Task: estimate the DFT (r2SCAN) result for Zr2NiZn6 (P-3m1, trigonal).
Answer: unit cell volume 138.7 Å³ and number of formula units Z 1

Task: estimate the DFT (r2SCAN) result for LaInSe3 (Pnma, orthorhombic).
Answer: unit cell volume 537.2 Å³ and number of formula units Z 4